Calculated properties

compound  space group  system  functional  remark  result
Fe3Pd5  P4/mmm  -  EAM (force field)  -  bulk modulus B 182 GPa
LaSr2NaSe4  P2/m, No. 10  -1% biaxial strain in the (001) plane  r2SCAN  -  energy difference ΔE with respect to the unstrained lattice 1.445 meV atom⁻¹; ⟨σ∥⟩ (tension positive) -0.797 GPa
InLiNa2Br4  Cmcm, No. 63  -  r2SCAN+rVV10  -  principal EFG component Vzz at the Na site 0.24 ×10²¹ V/m²; Na quadrupolar asymmetry parameter ηQ 0.25; unsigned quadrupole coupling constant (QCC) of Na 0.597 MHz; highest-frequency Na NQR line 0.301 MHz; principal EFG component Vzz at the Li site -0.008 ×10²¹ V/m²; Li quadrupolar asymmetry parameter ηQ 0.55
Nb2Se  C2/m, No. 12  at 600 K  r2SCAN  metallic, and in good metals electrons carry most of the heat; by r2SCAN, their part is 6.7 W/(m K) at 300 K; the lattice part leaves out scattering by electrons, so may be too high  κL,a 2.5 W m⁻¹ K⁻¹; κph ∥ b 5.4 W m⁻¹ K⁻¹; lattice thermal conductivity κl in the c direction 2.5 W m⁻¹ K⁻¹
RbNdSiC4N8  I-4, No. 82  -  r2SCAN  -  me* 1.70 m_0
Al2Mg2S5  P-3m1, No. 164  -  r2SCAN+rVV10  -  modulus of rigidity 26.7 GPa; elastic modulus 67.2 GPa; negative ratio of transverse to axial strain 0.26; density 2.44 g/cm3; K 42.4 GPa; Ranganathan–Ostoja-Starzewski anisotropy index 1.6
Y2LaCaAs4  P2/m, No. 10  -  r2SCAN+rVV10  -  ε2^inter(3 eV) 5.7; ε2^inter(5 eV) 8.8
Pt3Ge2  Cmcm, No. 63  -  r2SCAN  -  E_form of the lowest-energy stoichiometric antisite pair 1.38 eV
manganese selenite  P21/c, No. 14  -  r2SCAN+U  -  number of 3d electrons per manganese atom in filled states 5.2; occupied Mn 3d band centre relative to the VBM -2.13 eV; number of 4p electrons per selenium atom in filled states 2.1; occupied Se 4p band centre relative to the VBM -5.65 eV; number of 2p electrons per oxygen atom in filled states 5.0; occupied O 2p band centre relative to the VBM -3.66 eV
gallium antimonide  P2/m, No. 10  on the lattice of GaBi  mBEEF  -  density of states N(E) averaged over approximately EF ± 0.2 eV 0.471 states/eV per atom; average Fermi velocity 10.41 10⁵ m/s
HfAuGa  P-6m2  holes  r2SCAN + SOC  The undoped crystal's own electrons and holes change the coefficient by 10 μV/K or more up to 10²¹ per cm³ at 300 K, up to 10²¹ at 600 K and up to 10²¹ at 900 K, and the second set's often at heavier doping and lower temperature too. Those values, of which some even have their sign reversed, hang on the overlap, and on giving electrons and holes the same relaxation time. HSE06 gives these bands no gap  absolute Seebeck coefficient S(T = 600 K) at doping level N = 1e+18 cm⁻³ -17 uV/K; absolute Seebeck coefficient S(T = 600 K) at doping level N = 1e+19 cm⁻³ -17 uV/K; absolute Seebeck coefficient S(T = 600 K) at doping level N = 1e+20 cm⁻³ -17 uV/K; absolute Seebeck coefficient S(T = 600 K) at doping level N = 1e+21 cm⁻³ 0 uV/K
Ti3K2Te4  C2/m, No. 12  -  r2SCAN+rVV10  -  E_exf per unit area 29.5 meV Å⁻²; exfoliation energy without dispersion correction 24.4 meV Å⁻²
Mg4CsSbAs2  P4/mmm, No. 123  -  HSE06  -  cell length a 4.558 Å; unit-cell edge length c 11.16 Å; density 3.595 g/cm3; ⟨dNN⟩ 2.845 Å; minimum first-shell distance around Mg 2.633 Å; longest center-to-vertex distance in the Mg coordination polyhedron 3.223 Å
K2IrBr6  Fm-3m  -  r2SCAN+rVV10  -  reflectance at 450 nm 17 %; reflectance at 550 nm 14 %; reflectance at 633 nm 12 %; reflectance at 650 nm 12 %
NpBiO4  P4/mmm, No. 123  -  r2SCAN  -  E_hull 78 meV atom⁻¹; atomisation energy per atom 5.44 eV/atom; density 10.6 g/cm3; formation enthalpy with spin-orbit coupling -2.361 eV/atom
BiCsO2  C2/c, No. 15  -  r2SCAN  -  ratio of bulk to shear moduli (K/G) 1.91; longitudinal sound velocity vL 2.50 km/s; transverse speed of sound 1.39 km/s; average sound velocity 1.54 km/s; characteristic Debye temperature Θ 158 K; minimum lattice thermal conductivity 0.35 W m⁻¹ K⁻¹